Computed values

At the HSE06+SOC level, holes in ZnAl2SeS3 (P1) shows a Seebeck coefficient at 900 K (doping 1e+18 per cm³) of 785 μV/K, a Seebeck coefficient at 900 K (doping 1e+19 per cm³) of 587 μV/K, a Seebeck coefficient at 900 K (doping 1e+20 per cm³) of 389 μV/K and a Seebeck coefficient at 900 K (doping 1e+21 per cm³) of 196 μV/K.

At the DFT-r2SCAN level, the (111) surface of RbBiF4 (Pnma) shows a surface ionization energy of 6.97 eV.

According to r²SCAN+rVV10, P-copper(I) tetrathiomolybdate has a shear modulus of 19.5 GPa, a Young's modulus of 48.3 GPa, a Poisson ratio of 0.24, a density of 3.93 g/cm³, a hydrostatic bulk modulus of 23.5 GPa and a universal anisotropy index of 3.8.

According to DFT-r2SCAN, nickel carbodiimide (NiCN2) (No. 194) has a mean spins with what they induce (Ni) of 1.79 μB.

At the r²SCAN+U level, Sr2CrO4 (No. 33) shows a mean Bader basin volume (Sr) of 17.0 Å³, a mean Bader basin volume (Cr) of 8.1 Å³ and a mean Bader basin volume (O) of 15.5 Å³.

At the HSEsol level, B33 NiTi (No. 63) (biaxially strained by -1.5% in the (001) plane, cell otherwise fixed) (remark: without LO-TO splitting) shows a highest zone-center phonon frequency of 287 cm-1.

According to HSE06+SOC, conduction electrons in C2H4N8O2Rb2 (No. 14) (remark: The electrons are so heavy that they may hop rather than move in bands, which the calculation assumes) has a Seebeck coefficient at 300 K (doping 1e+18 per cm³) of -687 μV/K, a Seebeck coefficient at 300 K (doping 1e+19 per cm³) of -489 μV/K, a Seebeck coefficient at 300 K (doping 1e+20 per cm³) of -293 μV/K and a Seebeck coefficient at 300 K (doping 1e+21 per cm³) of -107 μV/K.

At the r²SCAN+U+rVV10 level, NH4MnPO4·H2O (Pmn21) shows a mean electron effective mass of 0.48 m_e.

At the r²SCAN+rVV10 with HSE06 band edges level, a substitutional F impurity at the S site in YGaS3 (No. 40) (4b (0.25, 0.39, 0.71)) shows a transition level above valence band (+1/0) of 1.88 eV, a transition level below conduction band (+1/0) of 0.96 eV, a transition level above valence band (0/-1) of 2.02 eV and a transition level below conduction band (0/-1) of 0.83 eV.

At the DFT-r2SCAN level, Gd2SCl4 (No. 15) shows an isochoric specific heat at 298 K of 0.337 J/(g K).

According to DFT-r2SCAN, Y4ScMg3 (No. 123) has a mean Bader basin volume (Y) of 24.8 Å³, a mean Bader basin volume (Sc) of 33.3 Å³ and a mean Bader basin volume (Mg) of 30.9 Å³.

At the r²SCAN+rVV10 level, PtTe5 (No. 65) shows a width of hyperbolic range of 0.77 eV and a mean interband ε2 from 800 to 2500 nm of 25.